Simulation summary

| Compound | Symmetry | System | Method | Remark | Result |
|---|---|---|---|---|---|
| barium aluminum tantalate | Fm-3m | - | DFT-PBEsol | without LO-TO splitting | highest-frequency Γ mode without LO–TO splitting 780 cm-1 |
| chalcopyrite zinc germanium arsenide (110) | I-42d | outermost layer ZnGeAs2, subsurface ZnGeAs2, from the bulk band edges | DFT-HSE06 | - | surface ionization potential 5.22 eV |
| Mg2PtIn | P4/mmm | - | DFT-r2SCAN | - | ε_2 at 0.5 eV excluding the intraband (Drude) term 43; ε_2 at 0.75 eV excluding the intraband (Drude) term 73; ε_2 at 1 eV excluding the intraband (Drude) term 60; ε_2 at 1.25 eV excluding the intraband (Drude) term 37; ε_2 at 1.5 eV excluding the intraband (Drude) term 23; ε_2 at 2 eV excluding the intraband (Drude) term 13 |
| BaLa2Cr2TiO9 | Cmmm | - | r²SCAN+U | - | elastic constant C44 106 GPa; elastic constant C55 113 GPa; elastic constant C66 120 GPa |